Computed values

[r2SCAN] K3AuGe4 (space group Pmmn): shear modulus = 10.3 GPa, Young's modulus = 26.7 GPa, Poisson ratio = 0.30, density = 4.13 g/cm³, hydrostatic bulk modulus = 20.1 GPa, universal anisotropy index = 2.8
[PBEsol] Nb4Cr2Si5 (space group No. 72): shear modulus = 126 GPa, Young's modulus = 315 GPa
[r2SCAN+U+rVV10] InCrF3 (space group No. 12): shear modulus = 13.2 GPa, Young's modulus = 34.4 GPa, Poisson ratio = 0.31, density = 4.85 g/cm³, hydrostatic bulk modulus = 26.2 GPa, universal anisotropy index = 3.8
[r2SCAN] Nb2Te3 (space group No. 11): shear modulus = 29.8 GPa, Young's modulus = 72.5 GPa, Poisson ratio = 0.22, density = 7.48 g/cm³, hydrostatic bulk modulus = 32.6 GPa, universal anisotropy index = 2.3
[r2SCAN] zinc-blende Ge0.5Si0.5: shear modulus = 64 GPa, Young's modulus = 153 GPa
[r2SCAN+rVV10] CsBaNbS4 (space group No. 11): shear modulus = 5.3 GPa, Young's modulus = 13.9 GPa, Poisson ratio = 0.30, density = 3.63 g/cm³, hydrostatic bulk modulus = 5.5 GPa, universal anisotropy index = 17
[r2SCAN] SrMg2Sn4 (space group No. 15): shear modulus = 11.5 GPa, Young's modulus = 31.6 GPa, Poisson ratio = 0.37, density = 5.28 g/cm³, hydrostatic bulk modulus = 41.7 GPa
[r2SCAN] GaMoO4F (space group No. 129): shear modulus = 50.6 GPa, Young's modulus = 131 GPa, Poisson ratio = 0.30, density = 4.52 g/cm³, hydrostatic bulk modulus = 104 GPa, universal anisotropy index = 0.46
[r2SCAN] KAuO2 (space group No. 47): shear modulus = 25.2 GPa, Young's modulus = 65.9 GPa, Poisson ratio = 0.31, density = 7.01 g/cm³, hydrostatic bulk modulus = 44.6 GPa, universal anisotropy index = 5.1; vs experiment: density = 7.06 g/cm³ (X-ray powder diffraction)
[r2SCAN] MgCrPd14 (space group P4/mmm): shear modulus = 50.9 GPa, Young's modulus = 139 GPa, Poisson ratio = 0.36, density = 10.9 g/cm³, hydrostatic bulk modulus = 169 GPa, universal anisotropy index = 1.3
[r2SCAN+U] AlMoO3 (space group R3c): shear modulus = 93 GPa, Young's modulus = 243 GPa
[r2SCAN+rVV10] ZrGe3 (space group Cmcm): shear modulus = 75 GPa, Young's modulus = 183 GPa
[r2SCAN] HfNbCN (space group No. 123): shear modulus = 189 GPa, Young's modulus = 467 GPa
[r2SCAN] WCrIr2 (space group No. 25): shear modulus = 164 GPa, Young's modulus = 415 GPa, Poisson ratio = 0.27, density = 18 g/cm³, hydrostatic bulk modulus = 295 GPa, universal anisotropy index = 0.18
[r2SCAN+rVV10] AuCr2Te4 (space group No. 227): shear modulus = 17.2 GPa, Young's modulus = 47.4 GPa, Poisson ratio = 0.38, density = 7.34 g/cm³, hydrostatic bulk modulus = 66.4 GPa, universal anisotropy index = 0.02
[r2SCAN] Zr2TiAgC (space group P4/mmm): shear modulus = 95.9 GPa, Young's modulus = 237 GPa, Poisson ratio = 0.23, density = 6.72 g/cm³, hydrostatic bulk modulus = 149 GPa, universal anisotropy index = 0.27